First-principles data

crystal & space group & functional & remark & result \\
\hline
GdReB4 & Pbam & DFT-r2SCAN & - & magnetic moment 0.00 μB/formula unit \\
Ta3AlC & Cmcm, no. 63 & DFT-r2SCAN & - & total magnetic moment per formula unit 0.00 μB \\
Hf3CrN4 & P4/mmm, no. 123 & DFT-PBEsol & another spin order may be lower & net magnetic moment 2.64 μB per formula unit \\
alpha-Gd2S3 & - & DFT-r2SCAN & - & total magnetic moment 0.00 μB per formula unit \\
MnCo3Al2 & P-3m1 & DFT-PBEsol & other calculations of this phase find no net moment & magnetic moment per formula unit 4.10 μB \\
CoMnP & Pnma, no. 62 & DFT-PBE & - & total spin moment 2.98 μB per formula unit \\
NaBe4P3 & Cmcm, no. 63 & DFT-r2SCAN & - & total magnetic moment per formula unit 0.00 μ_B \\
CsAu2As & Fd-3m, no. 227 & HSEsol & - & magnetic moment per formula unit 0.00 μB \\
Ba3EuBr8 & I4/mmm, no. 139 & r²SCAN+rVV10 & - & magnetic moment 7.00 μB per formula unit \\
Ti2Au5As2 & I4/mmm & r²SCAN+rVV10 & - & magnetic moment 0.00 μB/formula unit \\
La2TiMnS6 & Fm-3m & DFT-PBEsol & another spin order may be lower & net moment 2.81 μB/formula unit \\
KWOF5 & I4mm, no. 107 & r²SCAN+rVV10 & - & total magnetic moment per formula unit 0.00 μ_B \\
MnFe2Co & Pmmm, no. 47 & DFT (LDA) & another spin order may be lower & total magnetic moment 8.09 μB per formula unit \\
Co3Bi2Te2 & C2/m, no. 12 & DFT-PBE & another spin order may be lower & net moment 1.39 μB/formula unit \\
Ta4Mo4NiSe & P4/nmm, no. 129 & r²SCAN+rVV10 & - & total magnetic moment 0.00 μB per formula unit \\
Rb2Co2Si2O7 & P-31m & DFT-r2SCAN & another spin order may be lower & magnetic moment 5.99 μB per formula unit \\
Fe2CoNi & I-4m2, no. 119 & DFT-PBEsol & another spin order may be lower & total magnetic moment 7.2 μB per formula unit \\
CuThNTe & P4/nmm, no. 129 & r²SCAN+D4 & - & magnetic moment 0.00 μB per formula unit \\
Ca3VO4F & I4/mcm, no. 140 & DFT-r2SCAN & another spin order may be lower & magnetic moment per formula unit 2.00 μB \\
LuNpO4 & R-3m, no. 166 & DFT-r2SCAN & - & total spin moment 2.00 μB per formula unit \\
MnZnSi2As4 & Pmc21, no. 26 & DFT-r2SCAN & - & magnetic moment 0.00 μB per formula unit \\
Heusler Mn2VGa & - & revPBE & - & magnetic moment 1.98 μB/formula unit \\
Ni3Cu & Pmmm, no. 47 & DFT-PBE & - & total spin moment 1.64 μB/formula unit \\
BaLaSn2N3 & R-3m, no. 166 & DFT-r2SCAN & - & total magnetic moment 0.00 μB/formula unit \\